Computed values

AM05 gives barium ruthenium carbide (BaRu2C2) [No. 139] (on the lattice of BaFe2C2) a density of states within about 0.2 eV of the Fermi level of 0.665 states/eV per atom.

DFT-HSE06 gives Ti4Mo [I4/m] a density of states within about 0.2 eV of the Fermi level of 1.112 states/eV per atom.